Simulation summary

formula & symmetry & theory & remark & result \\
\hline
In7AlSb8 & F-43m & r2SCAN with spin–orbit coupling & The undoped crystal's own electrons and holes change the coefficient by 10 μV/K or more up to 10¹⁸ per cm³ at 300 K, up to 10¹⁹ at 600 K and up to 10¹⁹ at 900 K, and the second set's often at heavier doping and lower temperature too. Those values, of which some even have their sign reversed, hang on the gap, and on giving electrons and holes the same relaxation time. r2SCAN usually makes a gap too narrow. HSE06 gives these bands a gap of 0.38 eV & thermoelectric power of the undoped crystal at 300 K with density-of-states scattering -167 uV/K; thermoelectric power of the undoped crystal at 600 K with density-of-states scattering -76 uV/K; thermoelectric power of the undoped crystal at 900 K with density-of-states scattering -53 uV/K \\
Ag3 As1 O4 & C2/c & r²SCAN & - & static ε$_r$ 9.6 \\